Simulation summary

Compound; Symmetry; Functional; Result
MgCd5; P-62m; HSEsol; "cell volume 124.9 Å³; number of atoms in the cell 6"
neodymium nickel gallium oxide Nd2NiGaO6; P-1, No. 2; r²SCAN+U; "unit cell volume 228.6 Å³; number of formula units Z 2"
ThGeSe; I4/mmm, No. 139; DFT-r2SCAN; "unit cell volume (Z = 4) 291.0 Å³; volume per atom 24.25 Å³"
TaIrGe; P-42m; PET-MAD-S 1.6 (machine-learned potential); "unit cell volume 220.5 Å³; number of formula units Z 4"